DFT results

We ran OFR2 on Pt3In7 intermetallic in Im-3m (remark: doubtful: it includes the strain energy of another functional's geometry) and found that its E_form is -0.49 eV/atom.
When a neutral Cu vacancy in La2Cu2O5 in Pbam (Cu-rich) is calculated with r²SCAN, the formation energy before geometry optimization is 2.88 eV and the net moment change is 1 Bohr magnetons.